Simulation summary

formula	space group	functional	result
PuLi₂CsBr₆	R3	r²SCAN+rVV10	convex hull distance ΔE_hull 61 meV/atom; cohesion energy 3.51 eV/atom; ρ 4.76 g/cc; E_form (SOC) -1.834 eV/atom
Al₃TbCl₁₂	P3₁12	r²SCAN+rVV10	atomic volume 29.6 A^3/atom